Compound & Symmetry & Case & experiment & Method & Remark & Result \\
\hline
SrTl & Pm-3m & - & - & r2SCAN meta-GGA & - & computed band gap 0.00 eV \\
NaK2BN2 & #12 & - & - & HSE06 hybrid DFT & - & average volume per atom 17.0 Å³/atom \\
Th3SbN3F3 & #160 & - & - & HSE06 hybrid DFT & - & computed direct band gap 1.33 eV \\
PtLiGe & #194 & - & - & r2SCAN meta-GGA & - & mass density 10.30 g/cc; cohesive energy 4.34 eV per atom; electronic DOS g(E_F) 0.305 per eV per atom \\
BInN2 & I-42d & - & - & DFT-LDA & doubtful & hole conductivity effective mass (directional harmonic mean) 0.882 mₑ \\
lead bismuth oxybromide & #63 & - & - & DFT (PBE) & - & magnetic moment 0.00 μB per atom \\
Zr2HfCN2 & #156 & - & - & r2SCAN meta-GGA & - & DOS near E_F (about ±0.2 eV) 0.275 states/eV per atom \\
MoW3Si8 & #10 & neutral Si vacancy defect (site 1 of 4), 24-atom simulation cell, with respect to the elemental phases & - & DFT (PBEsol) & - & energy of formation 3.08 eV \\
anatase-type SnO2 & I41/amd & - & SnO2 (P42/mnm): band gap = 3.5 eV (approximate); SnO2 (tetragonal, hexagonal or orthorhombic): density = 6.95 g/cm³ & HSE06 hybrid DFT & - & computed direct band gap 3.95 eV; mass density 6.17 g/cc; decomposition energy ΔE_d (compound minus competing phases) 66 meV/atom \\
CoNiSi & P63/mmc & double counting: fixed, kelvin: 600 & - & PBEsol+DMFT at 600 K with a fixed double counting, paramagnetic & - & energy gap from paramagnetic DMFT 0.0 eV; DMFT mass enhancement 1/Z 1.6; Sommerfeld constant per formula unit calculated within DMFT 11.1 mJ/(mol K²); largest persistent on-site moment along one axis in the paramagnetic DMFT solution 0.3 μB; maximum root-mean-square z component of the instantaneous local moment in DMFT 1.43 μB \\
CoNiLi3O5 & #2 & - & - & r²SCAN+U & - & average volume per atom 7.9 Å³/atom \\
Ba3WO6 & Fm-3m & - & - & r2SCAN meta-GGA & - & effective hole mass m_h* along the direction of largest mass 3.53 mₑ; separation ΔE between the top valence band and the next lower band at the hole band edge 0.00 eV; minimum energy separation to the next conduction band for states near the CBM 1.12 eV; closest approach in energy of the top valence band to the next lower band around the VBM 0.00 eV \\